{"compound": "Nb₂TaC₃", "space_group": "Immm", "method": "DFT (PBE)", "cell volume (12 atoms) [Å³]": 135.0}
{"compound": "TaAlC₂", "space_group": "P3m1", "method": "DFT (PBEsol)", "cell volume (12 atoms) [Å³]": 141.8}
{"compound": "Mo₄Ta₃Ti₂", "space_group": "P-3m1", "method": "r2SCAN meta-GGA", "cell volume [Å³]": 148.3, "number of atoms in the cell": 9, "volume per atom [Å³]": 16.48}
{"compound": "Pt₆PdNiGe₄", "space_group": "Pm", "method": "r2SCAN+rVV10", "cell volume [Å³]": 181.4, "number of formula units Z": 1}
{"compound": "ScBaGeH", "space_group": "P-6m2", "method": "DFT (PBEsol)", "cell volume (Z = 1) [Å³]": 87.79}
{"compound": "NbRbO₃", "space_group": "R3m", "method": "r2SCAN meta-GGA", "cell volume (hexagonal axes, 15 atoms) [Å³]": 205.8}
{"compound": "PN₂F₅", "space_group": "P1", "method": "HSE06+D3", "cell volume [Å³]": 131.0, "number of formula units Z": 1}
{"compound": "ordered Mg₀.₅Zn₀.₅O", "space_group": "R3m", "method": "r2SCAN meta-GGA", "cell volume (hexagonal axes) [Å³]": 284.2, "number of atoms in the cell": 24}